Computed values

We ran r²SCAN on Au4Sn2BiSb (No. 139) and found that its number of electrons in occupied 5d states per Au atom is 9.6, its occupied Au 5d band center relative to the Fermi level is -4.79 eV, its number of electrons in occupied 5s states per Sn atom is 1.8, its occupied Sn 5s band center relative to the Fermi level is -6.96 eV, its number of electrons in occupied 5p states per Sn atom is 2.5 and its occupied Sn 5p band center relative to the Fermi level is -3.35 eV.
We ran r²SCAN on Zr5TiZn6 (No. 65) and found that its Fermi-level DOS projected onto Zr 4d orbitals (per eV per Zr atom) is 0.27, its Fermi-level DOS projected onto Ti 3d orbitals (per eV per Ti atom) is 0.40 and its Fermi-level DOS projected onto Zn 3d orbitals (per eV per Zn atom) is 0.004.
When P6_3/mmc Co(0001) on R-3m B(10-11) is calculated with r2SCAN+rVV10, the minimum distance across the interface d_min is 2.10 Å and the interface dipole is 0.210 eV.
When KFeH4P4O14 (P-1) is calculated with r2SCAN+U+rVV10, the pressure derivative of the band gap is 14.8 meV/GPa, the computed band gap volume deformation potential is -0.55 eV, the computed volume deformation potential of the minimum direct band gap is -0.57 eV, the logarithmic volume derivative of the magnetic moment is 0.00 and the K is 36.9 GPa.